DFT results

two-layer CaCl2(H2O)2; r2SCAN+rVV10 (remark: this method failed a lab check: normal stiffness); k_n: 94.7 GPa/nm